When RbMg2Sb2 in I4/mmm, no. 139 is calculated with r²SCAN, the magnetic moment is 0.00 μB per formula unit. When distorted infinite-layer CaFeO2 is calculated with r2SCAN+U+rVV10, the magnetic moment is 0.00 μB per formula unit. We ran r2SCAN+rVV10 on RbTaMoSe2S2 in Pmm2, no. 25 and found that its magnetic moment is 0.00 μB per formula unit. We ran r²SCAN on AgO (silver monoxide) in P6_222, no. 180 and found that its magnetic moment is 0.00 μB per formula unit. We ran r2SCAN+U on BaNi2F6 in P-31m and found that its magnetic moment is 4.00 μB per formula unit. When Zr3S in P4_2/n, no. 86 is calculated with r²SCAN, the magnetic moment is 0.00 μB per formula unit. When U2GeAsTe2 in P4_2/mmc, no. 131 is calculated with r²SCAN (remark: the magnetic order is undecided), the magnetic moment is 4.84 μB per formula unit. We ran GGA-PBEsol on FeNi3 in Pmmm, no. 47 and found that its magnetic moment is 4.36 μB per formula unit. When Sr2MnFeO6 in Fm-3m, no. 225 is calculated with optB88-vdW, the magnetic moment is 6.61 μB per formula unit. When Rb4Mn3CuF12 in Amm2, no. 38 is calculated with PBE+U (remark: another spin order may be lower), the magnetic moment is 4.0 μB per formula unit. We ran HSEsol on LiZnAsSe4 in I-4, no. 82 and found that its magnetic moment is 0.00 μB per formula unit. We ran r2SCANh on LuAu2ScSe2S2 in Pmc21 and found that its magnetic moment is 0.00 μB per formula unit. When Fe3Ni2 in I4/mmm, no. 139 is calculated with LDA (VWN), the magnetic moment is 8.98 μB per formula unit. When xenotime holmium(III) phosphate is calculated with HSE (remark: 4f moments left out), the magnetic moment is 0.00 μB per formula unit. When BiGeTe3 in P-31m, no. 162 is calculated with r2SCAN+rVV10, the magnetic moment is 0.00 μB per formula unit. We ran r²SCAN on TaVCS2 in Pnma, no. 62 (remark: the magnetic order is undecided) and found that its magnetic moment is 0.00 μB per formula unit. We ran SOGGA on FeIr6Cu in P4/mmm, no. 123 (remark: another spin order may be lower) and found that its magnetic moment is 2.05 μB per formula unit. When HfZrGa3Bi in Cmcm, no. 63 is calculated with r²SCAN, the magnetic moment is 0.00 μB per formula unit. We ran r2SCAN+rVV10 on Li3CoS4 in P-43m and found that its magnetic moment is 0.00 μB per formula unit. We ran HSE on NaLi2Ge3SeS5 in P-1, no. 2 and found that its magnetic moment is 0.00 μB per formula unit. When NaAlCrF6 in Pc, no. 7 is calculated with GGA-PBEsol (remark: the magnetic order is undecided), the magnetic moment is 4.00 μB per formula unit. We ran HSEsol on Sc2GeSe4 in Fd-3m, no. 227 and found that its magnetic moment is 0.00 μB per formula unit. We ran r2SCAN+rVV10 on KBOS in Cc, no. 9 and found that its magnetic moment is 0.00 μB per formula unit. When Ti2NbRh in Fm-3m, no. 225 is calculated with r²SCAN, the magnetic moment is 1.14 μB per formula unit. When CeNiAs in P63/mmc is calculated with r²SCAN, the magnetic moment is 1.03 μB per formula unit. When SiAsH5 in Cmc2_1, no. 36 is calculated with r2SCAN+D4, the magnetic moment is 0.00 μB per formula unit. We ran HSE on garnet Li3Y3Te2O12 and found that its magnetic moment is 0.00 μB per formula unit. We ran r²SCAN on Ag2ZnIn2S5 in Cm, no. 8 and found that its magnetic moment is 0.00 μB per formula unit. When V3GaC in Pm-3m, no. 221 is calculated with LDA (VWN), the magnetic moment is 0.00 μB per formula unit. When Ti4Re in I4/m is calculated with GGA-PBE, the magnetic moment is 0.00 μB per formula unit. We ran r²SCAN on BeB2O4 in I-42d, no. 122 and found that its magnetic moment is 0.00 μB per formula unit. When Zr2IrZn in Fm-3m is calculated with GGA-PBEsol, the magnetic moment is 0.00 μB per formula unit.